First-principles data

* GeO2 in #141, element: Ge: harmonic phonons in HSE06 (as a correction to r2SCAN's) HSE06 rms displacement of Ge along one axis at 0 K 0.032 Å, HSE06 rms displacement of Ge along one axis at 298 K 0.053 Å